First-principles data

At the PET-OMat-S (machine-learned potential) level, Rh3HfZr2 (space group #71) shows a volume of the conventional unit cell of 218.2 Å³ and a number of formula units Z of 2.

According to r²SCAN+U, VCaO2 (space group #166) has a volume of the conventional unit cell (hexagonal axes, 12 atoms) of 139.3 Å³ and a volume per atom of 11.61 Å³.